Calculated properties

Q: What does r²SCAN+rVV10 with HSE06 band edges give for Bi2O2Se (112) with a Li3P (10-11) overlayer?
A: The Ev(film) - Ev(substrate) is 0.95 eV.

Task: estimate the r²SCAN+rVV10 result for GaAs (110) with a ZnSiAs2 (110) overlayer (remark: not checked against measurements).
Answer: Ev(film) - Ev(substrate) -0.10 eV and Ec(film) - Ec(substrate) 0.31 eV

Task: estimate the r²SCAN+rVV10 with HSE06 band edges result for CaZn2P2 (0001) with a trigonal La2O3 (0001) overlayer.
Answer: Ev(film) - Ev(substrate) -3.07 eV and Ec(film) - Ec(substrate) 0.712 eV

Task: estimate the r²SCAN+rVV10 with HSE06 band edges result for SrMg2Bi2 (0001) with a Li2Se (111) overlayer.
Answer: Ev(film) - Ev(substrate) -2.64 eV and Ec(film) - Ec(substrate) 0.470 eV

Task: estimate the r²SCAN+rVV10 with dielectric-dependent hybrid r²SCAN band edges result for GaP (110) with a CuGaSe2 (110) overlayer.
Answer: Ev(film) - Ev(substrate) 0.29 eV

Q: What does r²SCAN+rVV10 with HSE06 band edges give for CdTe (110) with a SiC2N4 (110) overlayer?
A: The Ev(film) - Ev(substrate) is -1.66 eV and the Ec(film) - Ec(substrate) is 2.61 eV.

Q: What does HSE06 give for P-4m2 Ga2AsP(100) [zincblende (110)] on I-42d ZnGeP2(110) (remark: not checked against measurements)?
A: The Ev(film) - Ev(substrate) is 0.19 eV and the Ec(film) - Ec(substrate) is 0.09 eV.

Q: What does r²SCAN+rVV10 with HSE06 band edges give for F-43m YPtSb(110) on F-43m CdS(110)?
A: The Ev(film) - Ev(substrate) is 2.09 eV and the Ec(film) - Ec(substrate) is 0.63 eV.